With r²SCAN, we obtain for Sr$_6$PdPt$_2$ in P-31m, #162 a unit cell volume (9 atoms) of 340.4 Å³ and a volume per atom of 37.82 Å³.
Calculations on Zn$_2$SiS$_4$ in Fd-3m, #227 with HSE yield a cell volume V of 1003 Å³ and a number of atoms in the cell of 56.
Calculations on ordered Sn$_{0.125}$Si$_{0.875}$ in Pmm2, #25 with LDA yield a conventional cell volume of 169.4 Å³ and a number of atoms in the cell of 8.
Calculations on Ag$_6$Zn$_2$Al in C2/c, #15 with r²SCAN yield a unit cell volume (36 atoms) of 589.3 Å³.
With GGA-PBEsol, we obtain for GaAlP$_2$ in Pmc2$_1$, #26 a volume of the conventional unit cell of 162.4 Å³ and a number of formula units Z of 2.
With r2SCAN+U, we obtain for BaMn(SO$_4$)$_2$ in R-3, #148 a conventional cell volume (hexagonal axes, 36 atoms) of 473.0 Å³.
With r2SCAN+D3(BJ), we obtain for CaAgTeCl in R-3m, #166 a unit cell volume (hexagonal axes) of 626.6 Å³ and a number of atoms in the cell of 24.
With vdW-DF-cx, we obtain for Cs$_4$HCl$_2$Br in P2/m, #10 a unit cell volume (Z = 1) of 321.8 Å³.